First-principles data

r2SCAN meta-GGA gives tetragonal CuPdCaSi₂ [I4̄m2, tetragonal] a plasma frequency of 5.59 eV, a rms Fermi velocity of 7.07 ×10⁵ m/s, a resistivity times mean free path of 11.8 ×10⁻¹⁶ Ω m², a lowest plasma frequency of 5.32 eV, a highest plasma frequency of 6.09 eV and a resistivity times mean free path along best axis of 10.3 ×10⁻¹⁶ Ω m². r2SCAN meta-GGA predicts that CaIn6Sn [P4/mmm] has an interband ε2 (0.5 eV) of 151, an interband ε2 (0.75 eV) of 93, an interband ε2 (1 eV) of 77, an interband ε2 (1.25 eV) of 58, an interband ε2 (1.5 eV) of 37 and an interband ε2 (2 eV) of 20. G0W0 from r2SCAN (with r2SCAN's spin-orbit coupling added) gives Cd5Te4Se [P3m1] a calculated least direct gap by G0W0 with spin-orbit coupling of 1.10 eV and a calculated excess of the least direct gap over the band gap by G0W0 with spin-orbit coupling of 0.00 eV. r2SCAN meta-GGA gives hexagonal Ni₃Sc₂Ge [P6₃/mmc, hexagonal] a states at the Fermi level per eV per atom of its element (Sc 3d) of 0.45, a states at the Fermi level per eV per atom of its element (Ni 3d) of 0.40, a states at the Fermi level per eV per atom of its element (Ge 4s) of 0.019 and a states at the Fermi level per eV per atom of its element (Ge 4p) of 0.29. r2SCANh gives perovskite CrHoO₃ a density of 8.20 g/cm³ and an energy above competing phases of -63 meV/atom. r2SCAN meta-GGA gives trigonal SnZnBaF₆ [P3, trigonal] an electron Frohlich coupling of 5.76, a hole Frohlich coupling of 11.8 and a mean longitudinal polar phonon of 37 meV. r2SCAN meta-GGA gives tetragonal TiSiS [P4/nmm, tetragonal] a volume of 14.9 Å³ per atom. r2SCAN+rVV10 shifted to the HSE06 gap predicts that triclinic C₁₆H₁₂N₂O₂ [P1̄, triclinic] has a refractive index at long wavelengths of 1.88, an electronic permittivity of 3.53, a refractive index at 589 nm of 1.95, a birefringence at long wavelengths of 0.443, a birefringence at 589 nm of 0.502 and a Abbe number of 16.